Simulation summary

We ran PET-OMAD-S (machine-learned potential) on LaBC (space group I4mm, #107) and found that its volume of the conventional unit cell (6 atoms) is 105.9 Å³ and its volume per atom is 17.65 Å³.
When GaAl2B2As5 (space group R3m) is calculated with r²SCAN+D3(BJ), the volume of the conventional unit cell (hexagonal axes) is 567.1 Å³ and the number of atoms in the cell is 30.